With vdW-DF2, we obtain for the hexagonal Y2TeS(11-20) surface (P6_3/mmc) (6.0 Å thick) an electronic DOS in a window of about ±0.2 eV centered on the Fermi energy of 0.675 states/eV per atom.

With PBEsol, we obtain for tetragonal HfCu6Ga (P4/mmm) an electronic DOS in a window of about ±0.2 eV centered on the Fermi energy of 0.520 states/eV per atom.